{"compound": "tetragonal CuCo", "space_group": "P4/nmm, #129", "method": "PBEsol", "unit-cell volume [Å³]": 43.49, "number of formula units Z": 2, "volume per atom [Å³]": 10.87}
{"compound": "hexagonal Al3Mg", "space_group": "P63/mmc, #194", "method": "r2SCAN", "unit-cell volume [Å³]": 138.4, "number of formula units Z": 2}
{"compound": "hexagonal SnNi", "space_group": "P63/mmc, #194", "method": "r2SCAN", "unit-cell volume (Z = 2) [Å³]": 67.99}
{"compound": "Pt3Ni5", "space_group": "P4/mmm", "method": "PBEsol", "unit-cell volume (8 atoms) [Å³]": 98.22}
{"compound": "cubic SnSr6GeNF", "space_group": "F-43m, #216", "method": "LDA", "unit-cell volume (40 atoms) [Å³]": 1030}
{"compound": "BaScAuSe3", "space_group": "P21/m", "method": "PET-MAD-S 1.6 (machine-learned potential)", "unit-cell volume [Å³]": 311.9, "number of atoms in the cell": 12, "volume per atom [Å³]": 25.99}
{"compound": "CrF2", "space_group": "P21/c", "method": "r2SCANh", "unit-cell volume (Z = 2) [Å³]": 77.76}
{"compound": "orthorhombic Mo3TaTi2", "space_group": "Cmmm, #65", "method": "r2SCAN", "unit-cell volume [Å³]": 192.6, "number of formula units Z": 2}